Calculated properties

Within r2SCAN meta-GGA, SrAcMgAsO6 (P4/nmm) is found to have a net magnetic moment of 0.00 μB/formula unit.